DFT results

Calculations on Cd3TeSeS (space group P3m1) with r2SCAN+rVV10 yield a unit cell volume (Z = 1) of 175.0 Å³ and a volume per atom of 29.16 Å³.

With r²SCAN, we obtain for BaMg2Ga6 (space group Immm) a unit cell volume (Z = 2) of 396.4 Å³.

With PBEsol, we obtain for As1 B1 In1 P1 (space group No. 160) a cell volume V (hexagonal axes) of 213.3 Å³, a number of formula units Z of 3 and a volume per atom of 17.77 Å³.

Calculations on Cd1 Pb3 (space group No. 221) with r²SCAN yield a volume of the conventional unit cell of 117.3 Å³ and a number of formula units Z of 1.

With r2SCAN+U, we obtain for Mn2TeO6 (space group Pbcm) a volume of the conventional unit cell (Z = 8) of 778.3 Å³.

With PBEsol, we obtain for As1 C1 W3 (space group No. 63) a volume of the conventional unit cell (20 atoms) of 270.2 Å³ and a volume per atom of 13.51 Å³.

With Stillinger-Weber (force field), we obtain for Cd3 S2 Se1 (space group No. 119) a unit cell volume (Z = 2) of 309.1 Å³.

Calculations on Al1 Ga1 Sb2 (space group No. 122) with r²SCAN yield a unit cell volume (16 atoms) of 466.6 Å³ and a volume per atom of 29.16 Å³.

With PBEsol, we obtain for CrFeSTe (space group P3m1) a volume of the conventional unit cell (4 atoms) of 64.67 Å³ and a volume per atom of 16.17 Å³.

With r²SCAN, we obtain for Al1 Ga1 La1 Y1 (space group No. 38) a cell volume (Z = 2) of 215.7 Å³.

With r2SCAN+rVV10, we obtain for Ga1 Sb2 Sc1 (space group No. 10) a unit cell volume (Z = 2) of 208.3 Å³ and a volume per atom of 26.04 Å³.

With PET-MAD-S 1.6 (machine-learned potential), we obtain for bcc bismuth a unit cell volume of 61.98 Å³ and a number of atoms in the cell of 2.

With PBEsol, we obtain for Cd2 F1 N1 (space group No. 166) a conventional cell volume (hexagonal axes) of 171.9 Å³ and a number of formula units Z of 3.

With PBE, we obtain for Cr2 Cs1 S2 (space group No. 139) a unit-cell volume of 221.2 Å³ and a number of atoms in the cell of 10.

With HISS+SOC, we obtain for Al4 Ni1 Rh1 Ru2 (space group No. 99) a volume of the unit cell (Z = 1) of 101.5 Å³.

With optB86b-vdW, we obtain for silicon monosulfide (space group No. 36) a conventional cell volume (8 atoms) of 177.0 Å³ and a volume per atom of 22.12 Å³.

Calculations on Hf2 N1 Sc1 (space group No. 194) with PBEsol yield a cell volume V of 137.8 Å³ and a number of atoms in the cell of 8.

Calculations on Ag1 Mo1 Na1 O4 (space group No. 74) with r²SCAN yield a volume of the unit cell (28 atoms) of 387.8 Å³ and a volume per atom of 13.85 Å³.

With PBEsol, we obtain for F18 Ga3 Nb2 V1 (space group No. 2) a conventional cell volume of 401.2 Å³, a number of formula units Z of 1 and a volume per atom of 16.72 Å³.

With revPBE+D3, we obtain for In1 Pd1 (space group No. 221) a volume of the conventional unit cell of 34.08 Å³ and a number of atoms in the cell of 2.

Calculations on MgY6Ru5 (space group Immm) with MACE-MPA-0 (machine-learned potential) yield a unit cell volume of 497.4 Å³ and a number of formula units Z of 2.

With PBE, we obtain for Ni3S2 (space group R32) a cell volume (hexagonal axes, 15 atoms) of 203.6 Å³.

Calculations on TiS (space group P63/mmc) with PBE yield a unit-cell volume of 59.43 Å³, a number of formula units Z of 2 and a volume per atom of 14.86 Å³.

With r²SCAN, we obtain for Al1 Be1 O6 Sc1 Ti1 (space group No. 14) a conventional cell volume (Z = 4) of 387.2 Å³ and a volume per atom of 9.680 Å³.